Computed values

We ran r²SCAN on YSbO₄ (P2/c, No. 13) and found that its formation energy is -2.60 eV per atom.
When K₂InScS₄ (P3̄m1, No. 164) is calculated with GGA-PBEsol, the lowest optical phonon at the zone centre (negative if imaginary) is 49.85 cm⁻¹, the mean electronic relative permittivity is 5.701, the long-wavelength refractive index (mean over directions) is 2.388 and the birefringence (extraordinary less ordinary index) is -0.375.
We ran r2SCAN with HSE06 band edges on HfNi₂Ga on a diamond(001) substrate (remark: this method failed its lab check) and found that its electron barrier is 4.20 eV and its hole barrier is 1.09 eV.
When orthorhombic LaTaO₄ is calculated with r²SCAN, the field gradient Vzz (La) is 20.6 ×10²¹ V/m², the field gradient's asymmetry (La) is 0.20, the quadrupole coupling size (La) is 102 MHz, the highest NQR line (La) is 21.9 MHz, the field gradient Vzz (Ta) is -9.61 ×10²¹ V/m² and the field gradient's asymmetry (Ta) is 0.22.